Computed values

cubic PuRu2 (#227); r²SCAN; reflectance (450 nm) 61 %; reflectance (550 nm) 66 %; reflectance (633 nm) 65 %; reflectance (650 nm) 65 %
tetragonal MnAu7 (#139); r²SCAN; reflectance (450 nm) 49 %; reflectance (550 nm) 58 %; reflectance (633 nm) 71 %; reflectance (650 nm) 73 %
tetragonal Sc2Au2Ga (#127); r²SCAN; reflectance (450 nm) 57 %; reflectance (550 nm) 53 %; reflectance (633 nm) 55 %; reflectance (650 nm) 57 %
LaRhAl11 (C2/m); r²SCAN; reflectance (450 nm) 70 %; reflectance (550 nm) 73 %; reflectance (633 nm) 75 %; reflectance (650 nm) 75 %
TaNb2Ga2 (P4/mbm); r²SCAN; reflectance (450 nm) 46 %; reflectance (550 nm) 48 %; reflectance (633 nm) 50 %; reflectance (650 nm) 51 %
rhombohedral ZrMoC2 (#166); r²SCAN; reflectance (450 nm) 44 %; reflectance (550 nm) 52 %; reflectance (633 nm) 49 %; reflectance (650 nm) 51 %
monoclinic La2PdIn2 (#12); r²SCAN; reflectance (450 nm) 46 %; reflectance (550 nm) 51 %; reflectance (633 nm) 54 %; reflectance (650 nm) 54 %
Dy12Re5C15 (P-62m); r²SCAN; reflectance (450 nm) 42 %; reflectance (550 nm) 42 %; reflectance (633 nm) 42 %; reflectance (650 nm) 41 %
TaIr5Ga4 (P4/mmm); r²SCAN; reflectance (450 nm) 46 %; reflectance (550 nm) 47 %; reflectance (633 nm) 50 %; reflectance (650 nm) 53 %
cubic Y4Pd12P (#229); r²SCAN; reflectance (450 nm) 54 %; reflectance (550 nm) 53 %; reflectance (633 nm) 50 %; reflectance (650 nm) 50 %
MgMn2AuN (P4/mmm); r²SCAN; reflectance (450 nm) 42 %; reflectance (550 nm) 45 %; reflectance (633 nm) 46 %; reflectance (650 nm) 46 %
Cu3TiS4 (P-43m); r²SCAN; reflectance (450 nm) 47 %; reflectance (550 nm) 31 %; reflectance (633 nm) 38 %; reflectance (650 nm) 37 %
triclinic Ag6Ga2Al (#2); r²SCAN; reflectance (450 nm) 73 %; reflectance (550 nm) 74 %; reflectance (633 nm) 75 %; reflectance (650 nm) 75 %
MgPdPtAl (F-43m); r²SCAN; reflectance (450 nm) 33 %; reflectance (550 nm) 61 %; reflectance (633 nm) 74 %; reflectance (650 nm) 76 %
monoclinic RbNbNiS3 (#11); r²SCAN; reflectance (450 nm) 30 %; reflectance (550 nm) 29 %; reflectance (633 nm) 30 %; reflectance (650 nm) 29 %
Fe3PtN (Pm-3m); r²SCAN; reflectance (450 nm) 51 %; reflectance (550 nm) 48 %; reflectance (633 nm) 50 %; reflectance (650 nm) 51 %
rhombohedral MgB (#166); r²SCAN; reflectance (450 nm) 64 %; reflectance (550 nm) 65 %; reflectance (633 nm) 68 %; reflectance (650 nm) 69 %
orthorhombic Ba3In4Bi4 (#71); r2SCAN+rVV10; reflectance (450 nm) 57 %; reflectance (550 nm) 51 %; reflectance (633 nm) 51 %; reflectance (650 nm) 51 %
orthorhombic SmRhIn2 (#63); r²SCAN; reflectance (450 nm) 52 %; reflectance (550 nm) 48 %; reflectance (633 nm) 51 %; reflectance (650 nm) 52 %
monoclinic Y4Bi2PSe (#10); r2SCAN+rVV10; reflectance (450 nm) 38 %; reflectance (550 nm) 33 %; reflectance (633 nm) 32 %; reflectance (650 nm) 33 %
orthorhombic W5Mo (#65); r²SCAN; reflectance (450 nm) 52 %; reflectance (550 nm) 56 %; reflectance (633 nm) 55 %; reflectance (650 nm) 55 %
TaNiRuRh (Pmmm); r²SCAN; reflectance (450 nm) 63 %; reflectance (550 nm) 63 %; reflectance (633 nm) 61 %; reflectance (650 nm) 60 %
monoclinic Sc3In2Te6 (#12); r2SCAN+rVV10; reflectance (450 nm) 43 %; reflectance (550 nm) 42 %; reflectance (633 nm) 40 %; reflectance (650 nm) 39 %
LaCoRuO6 (P312); r2SCAN+U; reflectance (450 nm) 22 %; reflectance (550 nm) 19 %; reflectance (633 nm) 32 %; reflectance (650 nm) 33 %